Formula	Symmetry	Method	Result
CaPt2ZnGa	P4/nmm	r²SCAN-L	volume of the unit cell 186.9 Å³; number of formula units Z 2; volume per atom 18.69 Å³
Cs2Al2P2S	C2/m	LDA	conventional cell volume (14 atoms) 369.0 Å³; volume per atom 26.36 Å³
Al5Ge	Cmmm	r2SCAN	unit cell volume (Z = 2) 194.9 Å³
LaRuGe3	Pm-3n	r2SCAN	volume of the conventional unit cell 772.4 Å³; number of formula units Z 8
WNbGeSi3	P4/mmm	PBEsol	volume of the unit cell (Z = 2) 170.9 Å³
Cu3Au-type Mn3Sb	-	r2SCAN	unit cell volume 65.04 Å³; number of atoms in the cell 4; volume per atom 16.26 Å³
Zr2TiMoN4	P2/m	PBEsol	volume of the conventional unit cell 85.25 Å³; number of formula units Z 1; volume per atom 10.66 Å³
CsKH2Br4	I422	SevenNet-0+D3(BJ) (machine-learned potential)	unit cell volume 507.5 Å³; number of formula units Z 2
Hf3TiS8	P2/m	SevenNet-l3i5+D3(BJ) (machine-learned potential)	unit-cell volume 249.6 Å³; number of formula units Z 1
ZrWC2	R-3m	LDA	unit cell volume (hexagonal axes, Z = 3) 133.0 Å³
LaLuS3	Pnma	HSE06	cell volume V 488.6 Å³; number of atoms in the cell 20
HfSnS4	Pmc21	HSE06+D3	unit cell volume (Z = 2) 280.7 Å³
germanium disulfide	P42/nmc	r²SCAN+D4	cell volume 134.1 Å³; number of formula units Z 2
Y3Ru3Ga8	Immm	r2SCAN	unit cell volume (28 atoms) 503.7 Å³
IrSn2	Fm-3m	LDA	volume of the unit cell (Z = 4) 253.7 Å³
rock-salt indium phosphide	Fm-3m	MACE-MPA-0 (machine-learned potential)	conventional cell volume 168.8 Å³; number of atoms in the cell 8